YGaI (P-3m1); r²SCAN+D4; density 5.46 g/cm³; decomposition energy (negative if stable) -65 meV atom⁻¹; total DOS at the Fermi energy 0.20 per eV per atom
RbTlSb2Te4 (R-3m); HSE06; ΔHf -0.40 eV atom⁻¹
LaZn (Pm-3m), -1.5% biaxial strain in (110), no Poisson relaxation; PET-OMat-S (machine-learned potential); lowest zone-centre optic mode frequency (negative when imaginary) 115.5 cm⁻¹
BaGe (Cmcm); r²SCAN; hyperbolic bandwidth 0.00 eV; chroma C* 4; CIE L* 70; a* 1; b* (yellowness/blueness) -4; minimum plasma energy over polarizations 0.84 eV